Simulation summary

Within r2SCAN with spin–orbit coupling, AlCo4 [I4/m, No. 87] is found to have a net spin magnetization of 1.34 T. Within r2SCAN with spin–orbit coupling, Ir3La2MnSb4 [P-4m2, No. 115] is found to have a net spin magnetization of 0.21 T. Within r2SCAN with spin–orbit coupling, CuNi6Rh5 [Cmmm, No. 65] is found to have a net spin magnetization of 0.80 T. Within r2SCAN with spin–orbit coupling, AlHfRhV [F-43m, No. 216] is found to have a net spin magnetization of 0.55 T. Within r2SCAN with spin–orbit coupling, Ge2MgNi9 [P4/mmm, No. 123] is found to have a net spin magnetization of 0.19 T. Within r2SCAN with spin–orbit coupling, Br6MnRbTl [P-31c, No. 163] is found to have a net spin magnetization of 0.11 T. Within r2SCAN with spin–orbit coupling, EuAl2Se2S2 [Cccm] is found to have a net spin magnetization of 0.48 T. MnRh6Sc5 [Immm, No. 71] was studied in r2SCAN with spin–orbit coupling, where its net spin magnetization equals 0.28 T. Within r2SCAN with spin–orbit coupling, Rb3V2Cl9 [P63/mmc] is found to have a net spin magnetization of 0.13 T. Fe14GaSi [P4/mmm, No. 123] was studied in r2SCAN with spin–orbit coupling, where its net spin magnetization equals 2.25 T. Within r2SCAN with spin–orbit coupling, CoGaMnZn [I-42m, No. 121] is found to have a net spin magnetization of 0.91 T.